formula  space group  case  theory  remark  result
rhombohedral mercury cadmium bromide HgCd3Br8  R-3m  -  r²SCAN+rVV10  -  nearest-neighbour Cd–Br distance 2.78 angstrom; nearest-neighbour Hg–Br distance 2.82 angstrom
monoclinic Ga3AlN3As  Cm  -  HSE06  -  calculated electronic band gap 0.00 eV
orthorhombic intermetallic CaYNi2In4  Amm2  -  r²SCAN  -  imaginary part of the dielectric constant due to interband transitions at 3 eV 15; imaginary part of the dielectric constant due to interband transitions at 5 eV 7.2
orthorhombic titanium tantalum germanide Ti4Ta2Ge5  Ibam  -  PBEsol+DMFT at 600 K with a fixed double counting, paramagnetic  -  band gap of the paramagnetic state from DMFT 0.0 eV; DMFT mass renormalization 1.17; DMFT-calculated electronic heat capacity coefficient per f.u. 18.3 mJ/(mol K²); highest DMFT-calculated instantaneous local moment along the quantization axis 1.64 μ_B; max. long-lived local moment mz (DMFT, PM phase) 0.18 μ_B
tetragonal intermetallic ScPd15Cu4  P4/mmm  -  r²SCAN  -  net magnetic moment μ 0.00 μB/atom
Sc2MgAu4In  R-3m  -  r²SCAN  -  Fermi-level density of states 0.42 per eV per atom
hexagonal hafnium bismuth phosphide Hf2BiP  P63/mmc  -  r²SCAN  -  imaginary part of the dielectric constant due to interband transitions at 0.5 eV 53; imaginary part of the dielectric constant due to interband transitions at 0.75 eV 43; imaginary part of the dielectric constant due to interband transitions at 1 eV 34; imaginary part of the dielectric constant due to interband transitions at 1.25 eV 27; imaginary part of the dielectric constant due to interband transitions at 1.5 eV 23; imaginary part of the dielectric constant due to interband transitions at 2 eV 16
hexagonal intermetallic La6GaSn2  P-62m  119Sn Mössbauer spectroscopy  r²SCAN  -  Sn Mössbauer shift δ (w.r.t. CaSnO3 or SnO2) 1.88 mm/s; nuclear quadrupole splitting of Sn -0.42 mm/s; main component Vzz of the EFG tensor at Sn 5.11 ×10²¹ V/m²; ηQ(Sn) 0.00
monoclinic intermetallic La5CoAg  C2/c  -  r²SCAN  -  cell volume per atom 30.4 Å³/atom
monoclinic thallium strontium bromide TlSrBr3  P21/m  -  r²SCAN+rVV10 shifted to the HSE06 gap  -  n(0) 1.89; clamped-ion dielectric permittivity ε(∞) 3.59; real part of the complex refractive index at 589 nm 1.95; Δn(λ → ∞) 0.034; birefringence at 589 nm 0.039; Vd 23
monoclinic C17H15BrO2  P21  -  r²SCAN+rVV10 shifted to the HSE06 gap  -  refractive index (589 nm, nearly ⊥ bc plane) 1.70; nb(589 nm) 1.85; principal refractive index at 589 nm (axis inclined 8° to c) 2.69
V contact on Ge (001)  -  -  r²SCAN with HSE06 band edges  -  Schottky barrier height for electrons 0.573 eV; Schottky barrier height for holes 0.0800 eV
a-ZrO2 with an Y3Bi overlayer  -  -  r²SCAN  a learned potential made the glass  work function Φ of the detached electrode 3.06 eV
orthorhombic BaCoCm2O5  Immm  -  r²SCAN+U  -  convex hull distance ΔE_hull 0.0 meV atom⁻¹; calculated density 9.66 g/cm3; net magnetic moment 0.00 μB per formula unit; formation enthalpy with spin-orbit coupling -2.940 eV/atom
monoclinic vanadium dioxyfluoride  Cc  -  r²SCAN  -  cell volume per atom 12.2 Å³/atom
interface of MgSe0.5S0.5 with MgSe on a (001) InP substrate  -  -  HSE06 + spin-orbit coupling  -  CBO (MgSe − MgSe0.5S0.5) -0.065 eV; VBO (MgSe0.5S0.5 − MgSe) -0.200 eV; calculated band gap Eg of MgSe0.5S0.5 3.788 eV; calculated band gap Eg of MgSe 3.524 eV